r2SCAN meta-GGA gives In3Al2As5 (R3m) a cell volume V (hexagonal axes, 30 atoms) of 784.9 Å³ and a volume per atom of 26.16 Å³. DFT (PBE) predicts that AlCa$_{2}$NbS$_{6}$ (R3, no. 146) has a volume of the conventional unit cell (hexagonal axes, Z = 3) of 713.4 Å³. SevenNet-0 (machine-learned potential) predicts that KNO$_{3}$ (R32, no. 155) has a cell volume V (hexagonal axes) of 273.4 Å³, a number of formula units Z of 3 and a volume per atom of 18.23 Å³. r2SCAN+D3(BJ) gives Pt$_{3}$S$_{5}$Te$_{3}$Zr (P3m1, no. 156) a unit cell volume (Z = 1) of 262.6 Å³.